First-principles data

r²SCAN run on (210) Ti3AlN4 surface in Pm-3m, outermost layer half a plane of Ti2N2, subsurface AlTiN2 finished: electron work function = 2.6 eV
r²SCAN run on (11-20) Ga3Ni3Ge2 surface in R3m, no spin finished: electron work function = 4.8 eV
LDA run on CaYIr, (110) film, about 7 Å thick, with Mg for the outermost Ca finished: electron work function = 3.7 eV
r²SCAN run on (110) Zn4Cu2Y3 surface in C2/m, 7.9 Å film finished: electron work function = 3.6 eV
r²SCAN run on (111) Tl5Pr3 surface in Cmcm, outermost layer Tl, subsurface Tl and Pr finished: electron work function = 3.8 eV
r²SCAN run on (100) W10O29 surface in P2/m, outermost layer O, subsurface O and O finished: electron work function = 7.0 eV
r²SCAN run on (110) Pd3LaS4 surface in Pm-3n, outermost layer half a plane of Pd, subsurface PdS2 finished: electron work function = 5.3 eV
r²SCAN run on (10-11) Ni2Y surface in P6/mmm finished: electron work function = 3.8 eV
r²SCAN run on (011) RuSbAs surface in Pmn2_1, outermost layer Sb, subsurface Sb and Ru finished: electron work function = 4.2 eV
r²SCAN run on (110) face-centered cubic La surface, outermost layer La, subsurface La finished: electron work function = 2.8 eV [experimental value: La (α, hexagonal, P63/mmc): work function = 3.5 eV]
HSE06 run on (100) Al5Pd2Zr surface in I4/mmm, 6.1 Å film finished: electron work function = 4.6 eV
r²SCAN run on CuAl2Si2As5 in C2, (10-1) surface finished: electron work function = 4.9 eV
PBEsol run on NpPd3 in P63/mmc, (0001) surface, 16.5 Å film finished: electron work function = 3.9 eV
r²SCAN run on (110) Zn3Ta3N surface in Fd-3m finished: electron work function = 4.4 eV
r²SCAN run on (11-1) Sc6C4O surface in C2/m finished: electron work function = 3.1 eV
r²SCAN run on (100) CuMn3Ca2Ge4 surface in P-4m2, outermost layer CaMnCuGe2, subsurface CaMn2Ge2 finished: electron work function = 3.8 eV
r²SCAN run on (100) Zn5Ir2La5 surface in C2/m, 11.5 Å film finished: electron work function = 2.6 eV
PBEsol run on Y4Rh2Au, (10-11) film, about 12 Å thick (on the ordered crystal's own axes) finished: electron work function = 3.0 eV
SOGGA run on (010) Sn4Pd2La3 surface in C2/m, 4.7 Å film finished: electron work function = 3.1 eV
r²SCAN run on (101) In3Rh4La2 surface in Cmce finished: electron work function = 3.9 eV
r²SCAN run on (100) VNb2Se4 surface in C2/m, outermost layer half a plane of V, subsurface Se finished: electron work function = 3.5 eV
r²SCAN+rVV10 run on (113) Cd2Na13 surface in P-1 finished: electron work function = 2.9 eV
r²SCAN run on (111) In3Ho surface in Pm-3m, 5.3 Å film finished: electron work function = 3.5 eV
HSE06 run on (11-20) Mg2B surface in P-3m1, 7.8 Å film finished: electron work function = 3.8 eV
r²SCAN run on MnCo3Ga4 in P4/mmm, (104) surface, ending in MnCo3Ga4 over MnCo3Ga4 finished: electron work function = 4.6 eV
r²SCAN run on (001) Hf2LaBaN4 surface in P4/nmm finished: electron work function = 2.4 eV
r²SCAN run on MoCoNi2Si5 in Imm2, (100) surface, 3.8 Å film finished: electron work function = 4.8 eV
r²SCAN run on Sr2Bi3 in Pnna, (210) surface finished: electron work function = 3.4 eV
r²SCAN run on (10-12) C14 Fe2Hf surface in P6_3/mmc finished: electron work function = 3.6 eV
r²SCAN run on (111) full-Heusler GaVRu2 surface, outermost layer Ru, subsurface V finished: electron work function = 4.5 eV
r²SCAN run on (10-10) Ir3YB2 surface in P6/mmm, outermost layer B, subsurface 2 Ir finished: electron work function = 5.3 eV
r²SCAN run on (110) CuPd2Hf surface in P4/mmm, 9.4 Å film finished: electron work function = 4.3 eV